Task: estimate the r²SCAN result for Ir₃Si in I4/mcm.
Answer: conventional cell volume (16 atoms) 220.6 Å³

Q: What does r²SCAN give for Ag₂F₆Sn in P4₂/mnm?
A: The unit cell volume (Z = 2) is 294.7 Å³.

Task: estimate the r²SCAN result for SeSr₂Te in R3̄m.
Answer: unit cell volume (hexagonal axes) 411.0 Å³ and number of formula units Z 3

Task: estimate the BLYP result for AlW in P4/nmm.
Answer: conventional cell volume 64.35 Å³ and number of atoms in the cell 4

Task: estimate the r2SCAN+rVV10 result for CdCl₃I₂ in P1̄.
Answer: unit cell volume (12 atoms) 385.1 Å³

Task: estimate the LDA result for Ag₂Ca₃Ga in P4/mmm.
Answer: cell volume (Z = 1) 136.1 Å³ and volume per atom 22.68 Å³

Q: What does SevenNet-l3i5 (machine-learned potential) give for TiPdGe in P-6m2?
A: The unit cell volume is 47.76 Å³ and the number of formula units Z is 1.

Q: What does PBEsol give for orthorhombic NiGe in Pnma?
A: The unit cell volume (Z = 4) is 104.6 Å³.

Q: What does HSE06 give for Co6Fe3Al2In in Immm?
A: The unit cell volume (24 atoms) is 298.8 Å³.

Q: What does r2SCAN+rVV10 give for Br₆DyFr₂Na in Fm3̄m?
A: The volume of the unit cell is 1424 Å³ and the number of formula units Z is 4.

Task: estimate the WC result for antiperovskite CCo₃Sn.
Answer: cell volume V (Z = 1) 55.50 Å³ and volume per atom 11.10 Å³

Q: What does HSE06 give for Cs₃FO₄Te in P4̄3m?
A: The cell volume V is 240.5 Å³ and the number of formula units Z is 1.

Q: What does LDA give for hexagonal Ge2Sb2Te5 in P-3m1?
A: The volume of the unit cell is 259.5 Å³ and the number of formula units Z is 1.

Task: estimate the r²SCAN result for Ge₄MoW in Cmmm.
Answer: unit-cell volume (12 atoms) 180.6 Å³

Q: What does PBE give for TiNb3Ru4 in Cmmm?
A: The unit cell volume (Z = 2) is 248.6 Å³ and the volume per atom is 15.54 Å³.

Q: What does r²SCAN give for BaMnO₄Zn in Fmm2?
A: The volume of the conventional unit cell is 379.1 Å³, the number of atoms in the cell is 28 and the volume per atom is 13.54 Å³.

Q: What does r²SCAN give for Zn2InTe2Cl3 in C2?
A: The unit cell volume (Z = 2) is 499.4 Å³.

Q: What does PBEsol give for HfLaRh₂ in P4/mmm?
A: The cell volume (Z = 1) is 76.99 Å³ and the volume per atom is 19.25 Å³.

Task: estimate the r²SCAN result for 4H-metallic silver in P6₃/mmc.
Answer: unit cell volume 69.38 Å³ and number of atoms in the cell 4

Task: estimate the PBEsol result for SiTaZr in P6̄2m.
Answer: volume of the conventional unit cell 157.8 Å³ and number of atoms in the cell 9

Task: estimate the optB86b-vdW result for elemental tantalum in Im3̄m.
Answer: conventional cell volume (2 atoms) 35.91 Å³ and volume per atom 17.95 Å³

Q: What does r2SCAN+U give for CrO₁₂Sr₄TiV₂ in Cmmm?
A: The unit cell volume is 461.2 Å³, the number of atoms in the cell is 40 and the volume per atom is 11.53 Å³.

Q: What does PBEsol give for rhombohedral sodium metaniobate in R3c?
A: The volume of the conventional unit cell (hexagonal axes) is 357.5 Å³, the number of atoms in the cell is 30 and the volume per atom is 11.92 Å³.

Q: What does r2SCAN+rVV10 give for KNa₃Pb₄Se₄Te₂ in R3̄m?
A: The unit-cell volume (hexagonal axes) is 2528 Å³, the number of formula units Z is 6 and the volume per atom is 30.09 Å³.